Simulation summary

tetragonal K3W2Co4As6 (space group I4/mmm) was studied in PBEsol, harmonic, at constant volume, where its harmonic Cv(298 K) from PBEsol equals 348 J/(mol K).

Within PET-OMAD-S (machine-learned potential), Heusler HfNi2Sn is found to have a lowest optical phonon frequency at Γ (imaginary shown as negative) of 116.2 1/cm, an orientation-averaged linear thermal expansion coefficient αL(300 K) of 14.65 ppm/°C, a Gruneisen gamma at 300 K of 2.546, a heat capacity at constant pressure (300 K) of 99.68 J/(mol K) and an entropy at 298.15 K of 158.48 J/(mol K).

L12 Pd3Au (space group Pm-3m) was studied in PBEsol, where its orientation-averaged linear thermal expansion coefficient αL(300 K) equals 10.63 ppm/°C, its Gruneisen gamma at 300 K equals 2.328, its heat capacity at constant pressure (300 K) equals 101.52 J/(mol K) and its entropy at 298.15 K equals 150.52 J/(mol K).

Within PET-OMAD-S (machine-learned potential), L21 ScAg2In is found to have a lowest optical phonon frequency at Γ (imaginary shown as negative) of 98.50 1/cm, an orientation-averaged linear thermal expansion coefficient αL(300 K) of 17.57 ppm/°C, a Gruneisen gamma at 300 K of 2.245, a heat capacity at constant pressure (300 K) of 99.88 J/(mol K) and an entropy at 298.15 K of 167.16 J/(mol K).

monoclinic Be2MnF6 (space group C2/c) was studied in PET-OMat, harmonic (on a structure that the potential relaxed and DFT didn't), where its upper-to-lower edge frequency ratio of the lowest phonon band gap (machine-learning potential, 1 if no gap) equals 1.1, its ZPE (MLIP) equals 69.6 meV per atom, its harmonic lattice entropy at 298 K from ML force field phonons equals 186.3 J/(mol K) and its MLIP harmonic CV(298 K) equals 167.4 J/(mol K).

Within r²SCAN, harmonic, cubic MgPdSn (space group F-43m) is found to have a first phonon band gap edge ratio from r2SCAN (upper/lower, 1 when there is no gap) of 1.4, a zero-point energy (r2SCAN) of 27.6 meV per atom and a r2SCAN phonon entropy Sph(298 K) of 109.2 J/(mol K).

Within a learned potential, quasi-harmonic to first order, at constant pressure, on a structure that the potential relaxed and DFT didn't, KBaP (space group P-62m) is found to have a constant-pressure heat capacity at 300 K from a machine-learning potential of 74.4 J/(mol K).

Within r²SCAN+rVV10, harmonic, at constant volume, half-Heusler yttrium platinum antimonide (YPtSb) is found to have a Cv (r2SCAN, harmonic, T = 298 K) of 72.0 J/(mol K).

cubic WReO6 (space group Fm-3m) was studied in PBEsol, quasi-harmonic to first order, at constant pressure, with the electrons' part, if any, where its molar heat capacity Cp at 300 K using the PBEsol functional equals 148.0 J/(mol K).

cubic LiRuIn2 (space group Fm-3m) was studied in PET-OMAD-S (machine-learned potential), where its lowest optical phonon frequency at Γ (imaginary shown as negative) equals 145.6 1/cm, its orientation-averaged linear thermal expansion coefficient αL(300 K) equals 12.94 ppm/°C, its Gruneisen gamma at 300 K equals 1.747, its heat capacity at constant pressure (300 K) equals 94.36 J/(mol K) and its entropy at 298.15 K equals 135.28 J/(mol K).

orthorhombic K2NiP2 (space group Cmcm) was studied in a learned potential, harmonic, on a structure that the potential relaxed and DFT didn't, where its upper-to-lower edge frequency ratio of the lowest phonon band gap (machine-learning potential, 1 if no gap) equals 1.29, its ZPE (MLIP) equals 33.7 meV per atom and its harmonic lattice entropy at 298 K from ML force field phonons equals 169.5 J/(mol K).

Within r²SCAN with the coupling to phonons, hexagonal LaMg2 (space group P63/mmc) is found to have a γ (r2SCAN) of 12.74 mJ/(mol K²). Experiment gives LaMg2 (Fd-3m) a Sommerfeld coefficient of 12.69 mJ/(mol K²).

Within PBEsol, CaCu5-type YCu5 is found to have a lowest optical phonon frequency at Γ (imaginary shown as negative) of 52.21 1/cm, an orientation-averaged linear thermal expansion coefficient αL(300 K) of 13.07 ppm/°C, a Gruneisen gamma at 300 K of 1.770, a heat capacity at constant pressure (300 K) of 147.06 J/(mol K) and an entropy at 298.15 K of 208.02 J/(mol K).

BeB2 (space group Cmcm) was studied in PBEsol, quasi-harmonic to first order, at constant pressure, where its molar heat capacity Cp at 300 K using the PBEsol functional equals 39.0 J/(mol K).

Within PBEsol, monoclinic SrMg2Sb2 (space group C2/m) is found to have an orientation-averaged linear thermal expansion coefficient αL(300 K) of 14.01 ppm/°C, a Gruneisen gamma at 300 K of 1.284, a heat capacity at constant pressure (300 K) of 120.80 J/(mol K) and an entropy at 298.15 K of 188.40 J/(mol K).

Within PBEsol, harmonic, hexagonal Zr3Nb2Si3C (space group P63/mcm) is found to have a ratio of upper to lower edge frequency of the lowest phonon band gap (PBEsol, 1 if no gap) of 1.21, a PBEsol zero-point energy of 50.6 meV per atom and a harmonic lattice entropy at 298 K from PBEsol phonons of 203.4 J/(mol K).